- Ge–Te–Se glass (47 at.% Ge, 36 at.% Te and 17 at.% Se): r2SCAN+rVV10 (remark: a learned potential made the glass) vibrational entropy at 300 K 5.28 k_B per atom, zero-point energy 22.7 meV/atom
- non-crystalline W–Ni (67 at.% W and 33 at.% Ni): r²SCAN (remark: a learned potential made the glass; some cells are partly ordered) vibrational entropy at 300 K 4.26 k_B per atom, zero-point energy 29.2 meV/atom
- amorphous Nb51Ti49 oxide: r2SCAN+rVV10 (remark: a learned potential made the glass) vibrational entropy at 300 K 2.20 k_B per atom, zero-point energy 73.0 meV/atom
- non-crystalline MoCo (atomic ratio Mo:Co = 70:30): r²SCAN (remark: a learned potential made the glass; some cells are partly ordered) vibrational entropy at 300 K 3.97 k_B per atom, zero-point energy 31.5 meV/atom
- amorphous Ge38Sb29Se33: r2SCAN+rVV10 (remark: a learned potential made the glass) vibrational entropy at 300 K 5.02 k_B per atom, zero-point energy 24.6 meV/atom
- BSiOx glass (B:Si = 51:49): r2SCAN+rVV10 (remark: a learned potential made the glass) vibrational entropy at 300 K 1.67 k_B per atom, zero-point energy 117 meV/atom
- As–Te–Se glass (17 at.% As, 64 at.% Te and 19 at.% Se): r2SCAN+rVV10 (remark: a learned potential made the glass) vibrational entropy at 300 K 5.88 k_B per atom, zero-point energy 19.1 meV/atom
- SnSiAlOx glass (Sn:Si:Al = 80:12:8): r2SCAN+rVV10 (remark: a learned potential made the glass) vibrational entropy at 300 K 2.20 k_B per atom, zero-point energy 74.7 meV/atom
- Ge–As–Sb–Te glass (8 at.% Ge, 39 at.% As, 16 at.% Sb and 37 at.% Te): r2SCAN+rVV10 (remark: a learned potential made the glass) vibrational entropy at 300 K 5.38 k_B per atom, zero-point energy 22.2 meV/atom
- amorphous Si84Sr16 oxynitride with 73% N: r2SCAN+rVV10 (remark: a learned potential made the glass) vibrational entropy at 300 K 1.59 k_B per atom, zero-point energy 102 meV/atom
- amorphous Si69Y31 oxynitride with 50% N: r2SCAN+rVV10 (remark: a learned potential made the glass) vibrational entropy at 300 K 1.76 k_B per atom, zero-point energy 94.7 meV/atom
- non-crystalline Cu–Ni–Zr–B (43 at.% Cu, 16 at.% Ni, 11 at.% Zr and 30 at.% B): r²SCAN (remark: a learned potential made the glass) vibrational entropy at 300 K 3.13 k_B per atom, zero-point energy 51.5 meV/atom
- Ge–Sb–Te–Se glass (27 at.% Ge, 10 at.% Sb, 29 at.% Te and 34 at.% Se): r2SCAN+rVV10 (remark: a learned potential made the glass) vibrational entropy at 300 K 5.32 k_B per atom, zero-point energy 23.2 meV/atom
- amorphous Sb12Ge11As6Te71: r2SCAN+rVV10 (remark: a learned potential made the glass) vibrational entropy at 300 K 5.93 k_B per atom, zero-point energy 18.2 meV/atom
- Ge–Si–Se glass (43 at.% Ge, 17 at.% Si and 40 at.% Se): r2SCAN+rVV10 (remark: a learned potential made the glass) vibrational entropy at 300 K 4.23 k_B per atom, zero-point energy 34.1 meV/atom
- BiGaTeOx glass (Bi:Ga:Te = 46:40:14): r2SCAN+rVV10 (remark: a learned potential made the glass) vibrational entropy at 300 K 3.02 k_B per atom, zero-point energy 59.3 meV/atom
- Sn–Ge–Si–Te glass (14 at.% Sn, 23 at.% Ge, 6 at.% Si and 57 at.% Te): r2SCAN+rVV10 (remark: a learned potential made the glass) vibrational entropy at 300 K 5.60 k_B per atom, zero-point energy 21.0 meV/atom
- Si-Mg-O-N glass (cation ratio Si:Mg = 86:14, N/(N+O) = 0.25): r2SCAN+rVV10 (remark: a learned potential made the glass) vibrational entropy at 300 K 1.55 k_B per atom, zero-point energy 103 meV/atom
- amorphous Ge28Te45S17Se10: r2SCAN+rVV10 (remark: a learned potential made the glass) vibrational entropy at 300 K 5.06 k_B per atom, zero-point energy 26.7 meV/atom
- TiNbPbOx glass (Ti:Nb:Pb = 80:14:6): r2SCAN+rVV10 (remark: a learned potential made the glass) vibrational entropy at 300 K 2.16 k_B per atom, zero-point energy 72.8 meV/atom
- Si-B-O-N glass (cation ratio Si:B = 78:22, N/(N+O) = 0.7): r2SCAN+rVV10 (remark: a learned potential made the glass) vibrational entropy at 300 K 1.23 k_B per atom, zero-point energy 116 meV/atom
- Si-B-O-N glass (cation ratio Si:B = 91:9, N/(N+O) = 0.9): r2SCAN+rVV10 (remark: a learned potential made the glass) vibrational entropy at 300 K 1.186 k_B per atom, zero-point energy 114 meV/atom
- Si-Mg-La-O-N glass (cation ratio Si:Mg:La = 53:39:8, N/(N+O) = 0.15): r2SCAN+rVV10 (remark: a learned potential made the glass) vibrational entropy at 300 K 1.82 k_B per atom, zero-point energy 91.2 meV/atom
- non-crystalline Mo–Cu–Al (42 at.% Mo, 36 at.% Cu and 22 at.% Al): r²SCAN (remark: a learned potential made the glass; the alloy has partly unmixed) vibrational entropy at 300 K 3.75 k_B per atom, zero-point energy 35.5 meV/atom
- Si9C glass (2.368 g/cc): r2SCAN+rVV10 (remark: a learned potential made the glass) vibrational entropy at 300 K 2.26 k_B per atom, zero-point energy 65.6 meV/atom
- Al-Si-B-O-N glass (cation ratio Al:Si:B = 37:33:30, N/(N+O) = 0.24): r2SCAN+rVV10 (remark: a learned potential made the glass) vibrational entropy at 300 K 1.47 k_B per atom, zero-point energy 109 meV/atom
- Si-Y-Al-O-N glass (cation ratio Si:Y:Al = 63:25:12, N/(N+O) = 0.23): r2SCAN+rVV10 (remark: a learned potential made the glass) vibrational entropy at 300 K 1.76 k_B per atom, zero-point energy 94.3 meV/atom
- Sn–Ge–Sb–Te glass (5 at.% Sn, 50 at.% Ge, 10 at.% Sb and 35 at.% Te): r2SCAN+rVV10 (remark: a learned potential made the glass) vibrational entropy at 300 K 5.22 k_B per atom, zero-point energy 23.1 meV/atom
- HfSrOx glass (Hf:Sr = 72:28): r2SCAN+rVV10 (remark: a learned potential made the glass) vibrational entropy at 300 K 2.69 k_B per atom, zero-point energy 62.3 meV/atom
- SnInZrOx glass (Sn:In:Zr = 46:27:27): r2SCAN+rVV10 (remark: a learned potential made the glass) vibrational entropy at 300 K 2.41 k_B per atom, zero-point energy 66.6 meV/atom
- In-Zn-O glass (cation ratio In:Zn = 94:6): r2SCAN+rVV10 (remark: a learned potential made the glass) vibrational entropy at 300 K 2.73 k_B per atom, zero-point energy 59.3 meV/atom
- ZnTeOx glass (Zn:Te = 19:81): r2SCAN+rVV10 (remark: a learned potential made the glass) vibrational entropy at 300 K 2.95 k_B per atom, zero-point energy 60.5 meV/atom